Simulation summary

Task: estimate the PBE result for TaNb3P4 (P1).
Answer: unit cell volume 127.6 Å³ and number of formula units Z 1

Q: What does r²SCAN give for MgCo6Ge6 (P6/mmm)?
A: The unit cell volume is 166.1 Å³, the number of atoms in the cell is 13 and the volume per atom is 12.78 Å³.

Task: estimate the PBE result for GaIn₂BN₄ (Cm, no. 8).
Answer: unit cell volume 194.0 Å³ and number of atoms in the cell 16

Task: estimate the PBEsol result for Pd2RhAl3 (P-3m1).
Answer: unit cell volume (Z = 1) 82.75 Å³ and volume per atom 13.79 Å³

Q: What does r2SCAN+U+rVV10 give for Mn₂MgI₆ (C2/m, no. 12)?
A: The unit cell volume (Z = 2) is 614.9 Å³.

Q: What does SCAN give for TiMgCa₂O₅ (Ima2, no. 46)?
A: The unit cell volume (36 atoms) is 445.0 Å³ and the volume per atom is 12.36 Å³.

Q: What does PBEsol+D3(BJ) give for cubic vacancy-ordered double perovskite SnRb₂I₆?
A: The unit cell volume (Z = 4) is 1364 Å³.

Task: estimate the PBEsol result for Zn₆Te₅S (P31m, no. 157).
Answer: unit cell volume 316.0 Å³, number of formula units Z 1 and volume per atom 26.33 Å³

Task: estimate the MACE-MPA-0 (machine-learned potential) result for AlHgCoRh (F-43m, no. 216).
Answer: unit cell volume 238.8 Å³ and number of formula units Z 4

Task: estimate the r2SCAN+rVV10 result for Cr₂SiOSe₄ (C2/m, no. 12).
Answer: unit cell volume (128 atoms) 2673 Å³

Task: estimate the PBE+D3 result for rock-salt CsF (Fm-3m).
Answer: unit cell volume 221.3 Å³ and number of atoms in the cell 8

Q: What does r2SCAN+U give for BaMnO4 (P212121)?
A: The unit cell volume is 365.8 Å³, the number of formula units Z is 4 and the volume per atom is 15.24 Å³.

Task: estimate the r²SCAN result for EuAl₃B₄O₁₂ (C2, no. 5).
Answer: unit cell volume (40 atoms) 364.0 Å³

Task: estimate the r2SCAN+rVV10 result for TiLi₄S₄ (Cmcm, no. 63).
Answer: unit cell volume 682.9 Å³ and number of atoms in the cell 36

Task: estimate the PET-OMat-S (machine-learned potential) result for Ga₅CoLa₃ (P-62m, no. 189).
Answer: unit cell volume 198.7 Å³ and number of formula units Z 1

Task: estimate the r2SCAN+rVV10 result for K2Cu2PdCl6 (C2/m).
Answer: unit cell volume (22 atoms) 518.1 Å³